Calculated properties

Q: What does r²SCAN give for orthorhombic Ru2PdNi3GeSi2 (Ama2) (at p = 3 GPa)?
A: The volume is 12.2 Å³ per atom.

Task: estimate the r²SCAN result for Zr4InC2Sb (P-6m2).
Answer: states at the Fermi level per eV per atom of its element (Zr 4d) 0.45, states at the Fermi level per eV per atom of its element (In 5s) 0.025, states at the Fermi level per eV per atom of its element (In 5p) 0.14, states at the Fermi level per eV per atom of its element (C 2p) 0.061, states at the Fermi level per eV per atom of its element (Sb 5s) 0.017 and states at the Fermi level per eV per atom of its element (Sb 5p) 0.54

Q: What does HSE give for LaNpO2S (P3m1)?
A: The calculated band gap is 1.82 eV.

Task: estimate the HSE result for rhombohedral NiB4 (R-3m) (biaxial ε∥ = +1%, (0001) plane).
Answer: volume 7.3 Å³ per atom

Q: What does r²SCAN+rVV10 give for triclinic C3H11N11O3 (P-1)?
A: The electrons per atom (filled shells, N 2p) is 3.3 and the band centre from the valence band top (filled shells, N 2p) is -4.81 eV.

Q: What does r²SCAN + spin-orbit coupling give for monoclinic CdBeTe2 (Cm)?
A: The undoped Seebeck coefficient (second, 900 K) is -676 μV/K.

Q: What does r²SCAN give for tetragonal Sr2Au4Ga3Sn (P-4m2)?
A: The permittivity at 633 nm (ε1) is -12 and the permittivity at 633 nm (ε2) is 17.

Task: estimate the r²SCAN result for orthorhombic Zn2(SeO3)F2 (Pnma).
Answer: energy of formation -1.74 eV per atom